Crystal	Symmetry	System	Functional	Remark	Result
C₁₂H₁₄O₄Zn	Cc, No. 9	-	r²SCAN+rVV10	-	ΔH_f -0.4 eV atom⁻¹
zincblende gallium(III) antimonide	-	Te on the Sb site paired with a missing Sb atom	HSE	Te_Sb–v_Sb can rearrange into a lower defect; shallow levels aren't counted	q_min (most negative stable charge) -2 e
ordered InAs₀.₅P₀.₂₅Sb₀.₂₅	I4̄, No. 82	under biaxial strain of +1% in the (001) plane	PET-MAD-S 1.6 (machine-learned potential)	-	frequency of the lowest Γ-point optical mode (negative values denote imaginary frequencies) 53.81 cm⁻¹
Ca3WO6	R-3	(11-20) surface, ending in half a plane of O over Ca, CaO2, 2 O, 2 W, 2 O, CaO2, Ca, 2 O and 2 Ca, from the bulk band edges	HSE	-	surface ionization potential 6.7 eV
β-lithium metagallate	-	-	AMSET without the carriers' screening of phonons (r²SCAN's bands fitted to HSE06's, with spin-orbit coupling)	-	ratio of POP to total scattering rate for electrons in the pristine crystal at T = 600 K 89 %; AMSET peak σS² along the most favourable axis divided by σS² along the least favourable axis at equal n-type doping and 600 K 1.1; AMSET power factor at 600 K and optimal electron doping along the most favourable axis 1.9 μW/(cm K²); electrical conductivity at an electron concentration of 10¹⁹ cm⁻³ and 600 K (AMSET) 25 S/cm; electron drift mobility μ computed using AMSET at a carrier density of 10¹⁹ cm⁻³ and 600 K 16 cm²/(V s)
C₅H₈S₂	P2₁/c, No. 14	-	r²SCAN+rVV10	-	m_e* (DOS) 5.4 m₀; conduction band effective density of states N_c at 300 K 3.2e+20 cm^-3; gap to the next-higher conduction band 0.00 eV; effective mass of holes 7.1 m₀; m_dh* 8.1 m₀; valence band effective density of states N_v at 300 K 5.8e+20 cm^-3
Y₃CP	Cmcm, No. 63	-	r²SCAN	-	avg. Bader charge (Y) 1.54 e; avg. Bader charge (C) -2.40 e; avg. Bader charge (P) -2.11 e
arsenic(III) oxychloride	P2₁/c, No. 14	-	r²SCAN+rVV10	-	mean Bader basin volume V_Bader of As 17.6 Å3; mean Bader basin volume V_Bader of O 15.2 Å3; mean Bader basin volume V_Bader of Cl 31.8 Å3